With r²SCAN+U, we obtain for Li5Co3O8 [C2/m] a total spin moment of 0.00 μB/formula unit.
Calculations on MnF3 [P6/mmm] with r²SCAN+U yield a net magnetic moment of 4.0 μB/formula unit.
With optB88-vdW, we obtain for MgCr$_3$VS$_8$ [R3m, No. 160] a magnetic moment per formula unit of 9.00 μB.
With r²SCAN+rVV10, we obtain for ZrNiP [P$\bar{6}$m2, No. 187] a net magnetic moment of 0.00 μB per formula unit.
With DFT (r2SCAN), we obtain for Sc$_5$Zr$_3$N$_8$ [R$\bar{3}$m, No. 166] a net magnetic moment of 0.00 μB per formula unit.
Calculations on Fe$_6$CoPt [R$\bar{3}$m, No. 166] with DFT (r2SCAN) yield a total spin moment of 19.23 μB per formula unit.
Calculations on CuMn$_2$O$_4$ [Imma, No. 74] with r²SCAN+rVV10 yield a net moment per formula unit of 7.0 μB.
With r²SCAN+rVV10, we obtain for CsAg$_5$Cl$_8$ [P$\bar{1}$, No. 2] a total spin moment of 0.00 μB/formula unit.
With optB88-vdW, we obtain for La$_2$CoNi$_7$Zn$_2$ [P$\bar{6}$m2, No. 187] (remark: another spin order may be lower) a total spin moment of 1.37 μB/formula unit.
Calculations on Li$_4$V$_5$O$_8$(AsO$_4$)$_3$ [Pm, No. 6] with hybrid DFT (HSE06) yield a magnetic moment per formula unit of 4.00 μB.
With r²SCAN+rVV10, we obtain for LaBe2Si2 [I4/mmm] a magnetic moment of 0.00 μB per formula unit.
Calculations on Ta3S2 [Aem2] with r²SCAN+rVV10 yield a magnetic moment of 0.00 μB/formula unit.